DFT results

formula; symmetry; theory; magnetization M [μB per atom]
Tl2Fe2O7; R-3m; r²SCAN+U; 0.72
V2MoO6; P42/mnm, #136; r²SCAN+U; 0.44
Ba10Sr6Ca; P-31m, #162; r²SCAN; 0.00
BaAl4O7; Pnma, #62; r²SCAN; 0.00
Cu2PuO2(PO4)2; C2/m, #12; r²SCAN; 0.00
ScZrF6; Fm-3m, #225; r²SCAN; 0.12
Cs2MnPu2Se6; C2/m; r²SCAN+rVV10; 1.18
Sc5Pt26Te10; I-4, #82; r²SCAN; 0.00
CaLa6Co2; Immm, #71; r²SCAN; 0.00
Mo3Fe10Al20Si6; I4/mmm, #139; r²SCAN; 0.00
LaRh2Si2; I4/mmm, #139; r²SCAN; 0.00
RbMnGeBr5; C2/c, #15; r²SCAN+U+rVV10; 0.00